orthorhombic lutetium manganite, double counting: following, kelvin: 600 by PBEsol+DMFT at 600 K => magnetic-ion character at the poorer band edge in DMFT, set to 0 if gapless or if a wide band determines the gap 66 %, mean long-time local moment on manganese in dynamical mean-field theory 3.9 Bohr magnetons